Y4Fe3In16 in P4/mmm by r²SCAN → In 5p orbital occupancy per atom 2.1, occupied In 5p band centre relative to EF -3.30 eV
Ca2RuSbO6 in P21/c by r²SCAN → Ru 4d orbital occupancy per atom 6.3, band center ε_4d − E_VBM of occupied Ru states -2.44 eV, Sb 5s orbital occupancy per atom 0.7, band center ε_5s − E_VBM of occupied Sb states -9.91 eV, Sb 5p orbital occupancy per atom 1.1, band center ε_5p − E_VBM of occupied Sb states -6.74 eV
AsAtO5 in Cc by r²SCAN → As 4s orbital occupancy per atom 0.5, band center ε_4s − E_VBM of occupied As states -9.09 eV, As 4p orbital occupancy per atom 1.1, band center ε_4p − E_VBM of occupied As states -5.11 eV, At 6p orbital occupancy per atom 1.9, band center ε_6p − E_VBM of occupied At states -5.59 eV
Y6NiI10 in P-1 by r²SCAN+rVV10 → Y 4d orbital occupancy per atom 2.0, band center ε_4d − E_VBM of occupied Y states -2.63 eV, Ni 3d orbital occupancy per atom 8.6, band center ε_3d − E_VBM of occupied Ni states -2.27 eV, I 5p orbital occupancy per atom 5.3, band center ε_5p − E_VBM of occupied I states -3.99 eV